Simulation summary

formula, space group, case, theory, remark, result
"melt-quenched amorphous aluminum-silicon-oxygen (25 at.% Al, 12.5 at.% Si and 62.5 at.% O)", -, Al-site Zn, HSE06, this method missed its lab check; a learned potential made the glass; HSE06 spreads holes too much in silica; only 2 of 6 sites gave a value, site-to-site standard deviation of the vertical transition level (-1 → 0) relative to the valence band maximum 0.11 eV
C5H6N2O4, P-1, +1% biaxial strain in the (010) plane, DD-RSH-CAM, -, calculated lowest direct bandgap 7.651 eV
SnSb2Te4, R-3m, antimony-121 Mössbauer spectra, r2SCAN+rVV10, -, Sb IS vs. InSb -6.16 mm/s
In4SiS4, Cc, holes, r2SCAN+SOC, "The undoped crystal's own electrons and holes change the coefficient by 10 μV/K or more up to 10¹⁸ per cm³ at 900 K, and the second set's often at heavier doping and lower temperature too. Those values hang on the gap, and on giving electrons and holes the same relaxation time. r2SCAN usually makes a gap too narrow. HSE06 gives these bands a gap of 1.18 eV", "Seebeck coefficient (1e+18 cm⁻³ doping, 300 K) 551 μV/K; Seebeck coefficient (1e+19 cm⁻³ doping, 300 K) 354 μV/K; Seebeck coefficient (1e+20 cm⁻³ doping, 300 K) 166 μV/K; Seebeck coefficient (1e+21 cm⁻³ doping, 300 K) 37 μV/K"